Computed values

IrErGe₂ (Immm) by r²SCAN (remark: 4f moments left out) => net magnetic moment 0.00 μB/formula unit
ErCl₃ (R32) by vdW-DF3-opt2 (remark: 4f moments left out) => magnetic moment 0.00 μB per formula unit
VHfO₄ (P2/c) by r2SCAN+D3(BJ)-ATM (remark: other calculations of this phase find no net moment) => net magnetic moment 1.00 μB per formula unit
TaVO₄ (Cmc2₁) by GGA-PBEsol => total magnetic moment 0.00 μB per formula unit